Simulation summary

crystal	symmetry	method	result
SrPd2Sn	R-3m	r²SCAN	nearest neighbours (Pd–Sn) 2.70 Å; nearest neighbours (Sr–Pd) 3.10 Å
rhombohedral Sc4Ir3Ag	R-3m, No. 166	r²SCAN	nearest neighbours (Sc–Ir) 2.76 Å; nearest neighbours (Sc–Ag) 2.84 Å